First-principles data

| Formula | Symmetry | Case | Theory | Intragranular κ_lat along the a axis (grain size 100 nm) [W m⁻¹ K⁻¹] | Intragranular κ_lat along the b axis (grain size 100 nm) [W m⁻¹ K⁻¹] | κL along c in a single 100 nm grain [W m⁻¹ K⁻¹] |
|---|---|---|---|---|---|---|
| magnesium manganese(III) oxide | I4_1/amd | at 600 K | r²SCAN+U | 7.9 | 7.9 | 3.7 |
| barium diselenide | C2/c | at 300 K | r²SCAN+rVV10 | 1.2 | 1.3 | 1.5 |
| Ca3MgO4 | Cmmm | at 300 K | DFT-r2SCAN | 4.8 | 4.3 | 5.0 |
| Er2SiO4S | Cmce | at 300 K | DFT-r2SCAN | 2.5 | 2.1 | 2.7 |
| La2Fe2O3S2 | I4/mmm | at 300 K | DFT-r2SCAN | 4.0 | 4.0 | 0.94 |
| Ga2AlSb3 | I-4m2 | at 600 K | r²SCAN+rVV10 | 5.8 | 5.8 | 3.6 |
| MnV2O6 | C2/c | at 300 K | r²SCAN+U | 1.9 | 1.9 | 3.3 |
| Tl2PdCl4 | P4/mmm | at 300 K | r²SCAN+rVV10 | 0.45 | 0.45 | 0.49 |
| RhRuF6 | R-3 | at 300 K | DFT-r2SCAN | 11 | 11 | 17 |
| Li2PdP2O7 | Imma | at 600 K | DFT-r2SCAN | 1.9 | 2.9 | 1.4 |
| diyttrium tritelluride | Fddd | at 300 K | r²SCAN+rVV10 | 1.5 | 1.8 | 1.5 |
| Al5C3N | P6_3/mmc | at 300 K | DFT-r2SCAN | 12 | 12 | 8.9 |
| BaIn2Te4 | P4/nbm | at 300 K | r²SCAN+rVV10 | 0.88 | 0.88 | 1.5 |
| AlCrMoO6 | P4_2nm | at 300 K | r²SCAN+U | 10 | 10 | 9.3 |
| LaYSe3 | Pnma | at 600 K | r²SCAN+rVV10 | 1.0 | 1.5 | 0.80 |
| Ba2Mn2Sb2O | P6_3/mmc | at 600 K | r²SCAN+rVV10 | 1.8 | 1.8 | 1.3 |